Simulation summary

We ran HSE06 on F-43m AlAs(110) with a F-43m InP(110) overlayer (remark: this method missed its lab check) and found that its conduction band lineup (InP measured from AlAs) is -0.41 eV.
When I-42d CdSnAs<sub>2</sub>(100) with an I-42d ZnSnAs<sub>2</sub>(100) overlayer, fit 2 is calculated with r2SCAN+rVV10 (remark: not checked against measurements), the conduction band lineup (ZnSnAs<sub>2</sub> measured from CdSnAs<sub>2</sub>) is 0.36 eV.